DFT results

Compound & Space group & System & Theory & Remark & Result \\
\hline
PbOsF7 & P-1 & - & r²SCAN+rVV10 & - & spacing between the uppermost valence band and the next one of like spin 0.00 eV \\
KYO2 & R-3m & - & r2SCAN & - & E$_{f}$ -3.02 eV atom⁻¹ \\
tetragonal ordered Zr$_{0.75}$Ti$_{0.25}$O$_{2}$ & I$\bar{4}$2m, no. 121 & Al replacing Ti & r²SCAN with HSE06 band edges & - & E(+1/−1) - E$_{VBM}$ 0.95 eV; E$_{CBM}$ - E(+1/−1) 4.18 eV \\
PtCoO$_{2}$(01$\bar{1}$2) on top of Ni$_{3}$Se$_{2}$(10$\bar{1}$1) & - & - & r²SCAN+rVV10 & - & W$_{sep}$ 1.42 J/m^2; shortest nearest-neighbor distance across the interface 1.94 Å; Φ(film) − Φ(substrate) 0.48 eV \\
D022 TaNi$_{3}$ & I4/mmm, no. 139 & - & r2SCAN & - & tantalum electric field gradient (V$_{zz}$) -0.97 ×10²¹ V/m²; electric field gradient asymmetry η at the tantalum nucleus 0.00; modulus of the tantalum nuclear quadrupole coupling e²Qq/h 74.1 MHz; highest zero-field quadrupole resonance frequency of the Ta nuclei 15.9 MHz \\
orthorhombic Cd1 Fr1 S3 Y1 & Cmcm, no. 63 & - & r²SCAN+rVV10 shifted to the HSE06 gap & - & n$_{a}$(589 nm) 2.30; refractive index along the b axis at 589 nm 2.21; refractive index along the c axis at 589 nm 2.33 \\
Cu3(SeO3)2F2 & C2/m & - & HSE06 & - & theoretical VBM–CBM gap 3.73 eV \\
rhombohedral Au1 In1 La1 Pd1 & R3m, no. 160 & - & r2SCAN & - & cell volume per atom 23.2 Å3/atom \\
monoclinic C$_{5}$H$_{5}$FBrN & P2$_{1}$/m, no. 11 & under 6 GPa & rVV10 & - & cell volume per atom 9.4 Å3/atom \\
tetragonal ordered Mg$_{0.5}$Zn$_{0.5}$S & I$\bar{4}$2d, no. 122 & - & PBEsol & - & theoretical minimum vertical band gap 2.691 eV \\
SrNi6Cu6 & Immm & - & r2SCAN & - & real dielectric function ε$_{1}$(633 nm) -5.2; imaginary part of the dielectric constant at a wavelength of 633 nm 17 \\
Mn4Fe3Ni & P-4m2 & - & MEAM (force field) & - & bulk modulus B 152 GPa \\
orthorhombic Cu1 Hf2 La1 N4 & Cmcm, no. 63 & Hf on the La site, equilibrated with the crystal's decomposition phases & r²SCAN with HSE06 band edges & further charges may be stable & ΔE$_{f}$(q = +1) with the Fermi energy at the VBM 1.25 eV; ΔE$_{f}$(q = 0) with the Fermi energy at the VBM 2.26 eV \\
SrPtIrO6 & P312 & - & r2SCAN & - & spacing between the uppermost valence band and the next one of like spin 0.10 eV \\
BeFe2PaO6 & P1 & - & r²SCAN+U & - & effective electron mass at 4° to the [01$\bar{1}$] direction 15 m_0 \\
CoZn4 & I4/m & - & r2SCAN & - & bulk modulus B 121 GPa \\
rhombohedral Cl1 Mg2 N1 & R$\bar{3}$m, no. 166 & - & r2SCAN & - & cell volume per atom 13.9 Å3/atom \\
orthorhombic Hf1 Pt4 Sc1 Si2 & Amm2, no. 38 & neutral Hf on the Pt site (site 2 of 2), 32 atoms/cell & PBEsol & - & near-Fermi-level density of states (DOS, window half-width ≈ 0.4 eV) 0.385 states/eV per atom \\
cubic C1 In2 O1 Ti6 & Fm$\bar{3}$m, no. 225 & - & r2SCAN & - & modulus of the oxygen nuclear quadrupole coupling e²Qq/h 1.23 MHz; highest zero-field quadrupole resonance frequency of the O nuclei 0.370 MHz \\
C8H24FeN2Se10Sn4 & I-4 & - & r²SCAN+rVV10 & - & ΔE$_{hull}$ 79 meV/atom; E$_{coh}$ 3.77 eV atom⁻¹; ρ 3.30 g cm⁻³; spin-orbit-corrected formation energy per atom -0.237 eV atom⁻¹ \\
rhombohedral Ca3 N8 Nb3 Ti1 & R$\bar{3}$m, no. 166 & - & r2SCAN & - & mean Bader charge on calcium atoms 1.43 e; mean Bader charge on titanium atoms 2.03 e; mean Bader charge on niobium atoms 2.35 e; mean Bader charge on nitrogen atoms -1.67 e \\
Pd2PtP & Pnma & (011) surface & r2SCAN & on (011), S next to Pd, H to Pd and Pt & DFT-r2SCAN energy of side-by-side H$_{2}$S dissociation products -1.26 eV \\
cubic Al1 Hf1 O6 Sr2 & Fm$\bar{3}$m, no. 225 & - & LDA & - & E$_{f}$ -3.42 eV atom⁻¹ \\
rhombohedral Au2 In1 Li4 Sn1 & R3m, no. 160 & - & r2SCAN & - & cell volume per atom 17.0 Å3/atom \\